First-principles data

Within r2SCAN+rVV10, NaHf2ZrN4 in R3m, No. 160 is found to have a volume of the conventional unit cell (hexagonal axes, 24 atoms) of 295.9 Å³.

CrFe3 in P4/mmm was studied in DFT (PBE) (remark: doubtful), where its cell volume V equals 45.81 Å³ and its number of formula units Z equals 1.

Cu2TeBr in I-42d, No. 122 was studied in r2SCAN meta-GGA, where its unit-cell volume (Z = 4) equals 388.2 Å³.

Within r2SCAN+D4, cinnabar HgTe is found to have a volume of the unit cell (6 atoms) of 188.9 Å³ and a volume per atom of 31.48 Å³.

Within PET-OMat-S (machine-learned potential), Y2Pt4PbGa in P-3m1, No. 164 is found to have a volume of the unit cell of 163.2 Å³ and a number of atoms in the cell of 8.

Within PET-OMat-S (machine-learned potential), Ti2WNiSi4 in Pm, No. 6 is found to have a cell volume V of 114.6 Å³ and a number of formula units Z of 1.

Sr2NiN2 in I4/mmm, No. 139 was studied in r2SCAN meta-GGA, where its volume of the conventional unit cell equals 181.5 Å³ and its number of formula units Z equals 2.

perovskite RbCaH3 was studied in r2SCAN meta-GGA, where its unit-cell volume (5 atoms) equals 92.00 Å³.

Within DFT (PBEsol), Si in Ia-3, No. 206 is found to have a conventional cell volume (16 atoms) of 287.8 Å³ and a volume per atom of 17.98 Å³.

ZrIrCoAl in F-43m, No. 216 was studied in PET-OMat-S (machine-learned potential), where its unit-cell volume (Z = 4) equals 243.8 Å³.

Within PET-OMat-S (machine-learned potential), ThV2H2 in P6/mmm, No. 191 is found to have a conventional cell volume of 64.97 Å³, a number of formula units Z of 1 and a volume per atom of 12.99 Å³.

telluronevskite (Bi3TeSe2) in P-3m1 was studied in r2SCAN+rVV10, where its unit cell volume (Z = 2) equals 379.7 Å³.

Na4Ta3NbSe6Te2 in Cm, No. 8 was studied in DFT (PBEsol), where its cell volume V equals 671.8 Å³ and its number of atoms in the cell equals 32.

Within LAK, CsLiSO4 in Pnma, No. 62 is found to have a volume of the unit cell (Z = 4) of 446.3 Å³.

Within rVV10, SnPt2Se6 in R-3, No. 148 (remark: doubtful: it relaxed to a cell whose proportions differ from the given one's by over 8%) is found to have a unit cell volume (hexagonal axes, Z = 3) of 635.5 Å³.

In4P3As in R3m, No. 160 was studied in DFT-LDA, where its unit-cell volume (hexagonal axes, 24 atoms) equals 608.0 Å³.